Computed values

hexagonal Pt4YK (P6/mmm, no. 191)
functional: r2SCAN
unit cell volume (Z = 1): 140.3 Å³
volume per atom: 23.39 Å³

trigonal TiHf2Se4Te2 (P3m1, no. 156)
functional: r2SCAN+D3(BJ)
unit cell volume (Z = 1): 232.9 Å³

SrZn2InGa (Imm2)
functional: PBEsol
unit cell volume (10 atoms): 212.9 Å³

MgZnSn2O6 (R3)
functional: PBE+D3
unit cell volume (hexagonal axes): 355.2 Å³
number of formula units Z: 3